Calculated properties

According to r²SCAN, La<sub>2</sub>Si<sub>3</sub> (space group Cmcm) has a ΔE<sub>hull</sub> of 20 meV atom⁻¹, a crystal binding energy relative to isolated atoms of 5.12 eV per atom, a N(E<sub>F</sub>) of 0.56 per eV per atom, a bare electronic specific heat coefficient γ of 6.60 mJ/(mol K²) and a mass density of 5.17 g/cm3.
At the r²SCAN level, PdPt<sub>2</sub>Sc<sub>3</sub> (space group P-3m1) shows a ΔE<sub>hull</sub> of 0.0 meV atom⁻¹, a crystal binding energy relative to isolated atoms of 5.79 eV per atom, a N(E<sub>F</sub>) of 0.56 per eV per atom, a bare electronic specific heat coefficient γ of 7.92 mJ/(mol K²), a mass density of 9.85 g/cm3 and a formation enthalpy with spin-orbit coupling of -1.182 eV per atom.
At the PBEsol+DMFT level, the (001) surface of Ba2NbO4 (space group I4/mmm) (13.2 Å film) shows an electronic specific-heat coefficient γ of 10.297 mJ/(mol K²).
At the r2SCAN, harmonic level, BiLuO<sub>2</sub> (space group R-3m) shows a band-edge frequency ratio f<sub>upper</sub>/f<sub>lower</sub> of the first phononic bandgap calculated with r2SCAN (1 if no gap exists) of 1.23, a zero-point energy (r2SCAN) of 44.2 meV atom⁻¹ and a phonon entropy at 298 K calculated with r2SCAN of 123.2 J/(mol K).
According to PBEsol+DMFT, a NbNi<sub>4</sub>P<sub>2</sub>(001) slab (space group P4<sub>2</sub>/mnm) (thickness t = 3.5 Å) has an electronic specific-heat coefficient γ of 24.738 mJ/(mol K²).
According to r2SCAN+rVV10, quasi-harmonic to first order, at constant pressure, with the electrons' part, if any, F<sub>2</sub>O<sub>2</sub>Te (space group P2<sub>1</sub>/c) has a r2SCAN isobaric heat capacity at 300 K of 93.0 J/(mol K).
At the r²SCAN level, AgInTi<sub>4</sub> (space group Cmmm) shows a ΔE<sub>hull</sub> of 6 meV atom⁻¹, a crystal binding energy relative to isolated atoms of 4.14 eV per atom, a N(E<sub>F</sub>) of 0.58 per eV per atom, a bare electronic specific heat coefficient γ of 8.16 mJ/(mol K²) and a mass density of 6.45 g/cm3.
At the PBEsol+DMFT level, Te<sub>3</sub>Ti<sub>2</sub> (space group R-3) (under biaxial strain of -1.5% in the (10-10) plane) shows an electronic specific-heat coefficient γ of 12.745 mJ/(mol K²).
According to r²SCAN, La<sub>3</sub>RhSn (space group Pnma) has a ΔE<sub>hull</sub> of 4 meV atom⁻¹, a crystal binding energy relative to isolated atoms of 4.91 eV per atom, a N(E<sub>F</sub>) of 0.74 per eV per atom, a bare electronic specific heat coefficient γ of 8.70 mJ/(mol K²), a mass density of 6.90 g/cm3 and a formation enthalpy with spin-orbit coupling of -0.809 eV per atom.
At the r²SCAN level, Ga<sub>3</sub>N<sub>5</sub>Sr<sub>3</sub> (space group P-1) shows a heat capacity at constant volume (50 K) of 46 J/(mol K), a heat capacity at constant volume (100 K) of 110 J/(mol K), a heat capacity at constant volume (200 K) of 186 J/(mol K), a heat capacity at constant volume (298 K) of 222 J/(mol K), a heat capacity at constant volume (600 K) of 258 J/(mol K) and a heat capacity at constant volume (1000 K) of 268 J/(mol K).
According to r²SCAN, AuSn<sub>2</sub> with In substituted for 2 of the 16 Sn atoms has a volume change on formation from the elements of 2.60 %, a formation energy of -0.175 eV/atom and an E(compound) − E(competing phases) of 0.015 eV/atom.
According to r²SCAN, LaYPd4In2 (space group P-6m2) has a ΔE<sub>hull</sub> of 3 meV atom⁻¹, a crystal binding energy relative to isolated atoms of 4.52 eV per atom, a N(E<sub>F</sub>) of 0.52 per eV per atom, a bare electronic specific heat coefficient γ of 9.76 mJ/(mol K²) and a mass density of 8.68 g/cm3.